DFT results

At the MACE-MPA-0 (machine-learned potential) level, monoclinic Na2CO3 shows a conventional cell volume (24 atoms) of 294.0 Å³.
At the hybrid DFT (HSE06) level, KNO2 in Cm shows a unit-cell volume (8 atoms) of 152.0 Å³.